| Compound | Symmetry | Theory | Calculated bandgap energy [eV] | experiment |
|---|---|---|---|---|
| Bi2InNbO7 | Imma | HSE06 | 3.12 | Bi2InNbO7 (Fd-3m): band gap 2.7 eV |